crystal  space group  theory  result  observed
Rb12Au6O  R-3  DFT (r2SCAN)  formation energy relative to the convex hull 56 meV per atom; cohesive energy (E_coh) 2.03 eV per atom; total DOS at the Fermi energy 0.69 per eV per atom; γ_bare 31.0 mJ/(mol K²); calculated density 4.32 g/cc; ΔEf with SOC -0.299 eV per atom  -
Pd4AuHgAs  P4/mmm  DFT (r2SCAN)  formation energy relative to the convex hull 0.0 meV per atom; cohesive energy (E_coh) 3.62 eV per atom; total DOS at the Fermi energy 0.20 per eV per atom; γ_bare 3.36 mJ/(mol K²); calculated density 12.75 g/cc; ΔEf with SOC -0.317 eV per atom  -
YS2  C2/m  DFT (r2SCAN)  constant-volume heat capacity at 50 K 14.1 J/(mol K); constant-volume heat capacity at 100 K 38.7 J/(mol K); constant-volume heat capacity at 200 K 60.9 J/(mol K); constant-volume heat capacity at 298 K 67.8 J/(mol K); constant-volume heat capacity at 600 K 72.9 J/(mol K); constant-volume heat capacity at 1000 K 74.1 J/(mol K)  -
PdRh2Se4  C2/m  DFT (r2SCAN)  formation energy relative to the convex hull 46 meV per atom; cohesive energy (E_coh) 4.02 eV per atom; total DOS at the Fermi energy 0.52 per eV per atom; γ_bare 8.54 mJ/(mol K²); calculated density 7.73 g/cc  -
SrPt3Au9  C2/m  DFT (r2SCAN)  formation energy relative to the convex hull 24 meV per atom; cohesive energy (E_coh) 4.06 eV per atom; total DOS at the Fermi energy 0.32 per eV per atom; γ_bare 9.9 mJ/(mol K²); calculated density 16.63 g/cc; ΔEf with SOC -0.232 eV per atom  -
zinc-blende AgI  -  r2SCAN+rVV10  constant-volume heat capacity at 50 K 32.6 J/(mol K); constant-volume heat capacity at 100 K 44.0 J/(mol K); constant-volume heat capacity at 200 K 48.2 J/(mol K); constant-volume heat capacity at 298 K 49.2 J/(mol K); constant-volume heat capacity at 600 K 49.8 J/(mol K); constant-volume heat capacity at 1000 K 49.8 J/(mol K)  heat capacity 54.4 J/(mol K) (zincblende, 300 K)
ErFe2Ge2  I4/mmm  DFT (r2SCAN)  formation energy relative to the convex hull 0.0 meV per atom; total DOS at the Fermi energy 0.31 per eV per atom; γ_bare 3.70 mJ/(mol K²); calculated density 8.59 g/cc; net magnetic moment excluding 4f moments 5.27 μB per formula unit  -
Li2Sn(OH)6·2H2O  P21/c  r2SCAN+rVV10  constant-volume heat capacity at 50 K 27 J/(mol K); constant-volume heat capacity at 100 K 86 J/(mol K); constant-volume heat capacity at 200 K 187 J/(mol K); constant-volume heat capacity at 298 K 256 J/(mol K); constant-volume heat capacity at 600 K 365 J/(mol K); constant-volume heat capacity at 1000 K 424 J/(mol K)  -
Rh8Pd  I4/mmm  DFT (r2SCAN)  formation energy relative to the convex hull 35 meV per atom; cohesive energy (E_coh) 5.26 eV per atom; total DOS at the Fermi energy 1.40 per eV per atom; γ_bare 29.61 mJ/(mol K²); calculated density 12.38 g/cc  -
Sc4Pt2In  P63/mmc  DFT (r2SCAN)  formation energy relative to the convex hull 79 meV per atom; cohesive energy (E_coh) 5.19 eV per atom; total DOS at the Fermi energy 0.66 per eV per atom; γ_bare 10.92 mJ/(mol K²); calculated density 8.04 g/cc; ΔEf with SOC -0.918 eV per atom  -
Zn2Sn2SbP3  C2  r2SCAN+rVV10  50 K vibrational entropy 33.6 J/(mol K); 100 K vibrational entropy 91.2 J/(mol K); 200 K vibrational entropy 188.8 J/(mol K); 298 K vibrational entropy 258.4 J/(mol K); 600 K vibrational entropy 391.2 J/(mol K); 1000 K vibrational entropy 491.2 J/(mol K)  -
VW4Mo4  Fmmm  DFT (r2SCAN)  formation energy relative to the convex hull 7 meV per atom; cohesive energy (E_coh) 6.61 eV per atom; total DOS at the Fermi energy 0.39 per eV per atom; γ_bare 8.37 mJ/(mol K²); calculated density 13.94 g/cc; ΔEf with SOC -0.042 eV per atom  -